Calculated properties

silver niobate (AgNbO3) (P2_1/c); r2SCAN; cell volume (Z = 4) 249.6 Å³